DFT results

crystal  symmetry  system  theory  remark  substitution energy [eV]
AgCo2S4  I41/amd  B_S center, 1-in-16 replacement  GGA-PBEsol  -  2.5
Sn2Ir2Ba  Cmme  Ni_Ir center (4-fold site), 1-in-12 replacement  GGA-PBEsol  -  0.2
Cu2SrO4  I41/a  Ni_Cu center, 1-in-8 replacement  HSE  -  -1.3
mercury oxide (HgO)  P3221  Ir_Hg center, 1-in-12 replacement  HSE  doubtful: it includes the strain energy of another functional's geometry  2.0
NiTi3  Pm-3n  Hf_Ti center, 1-in-24 replacement  vdW-DF3-opt2  doubtful: it includes the strain energy of another functional's geometry  0.3
Pt2Hf2Sc  P4/mbm  Ti_Sc center, 1-in-6 replacement  LDA  doubtful: it includes the strain energy of another functional's geometry  0.5
NbLaBa2O6  C2/m  P_O center (5-fold site), 1-in-24 replacement  GGA-PBEsol  -  6.6
WC-type ruthenium monoboride  -  Co_Ru center, 1-in-18 replacement  r2SCAN+rVV10  -  1.1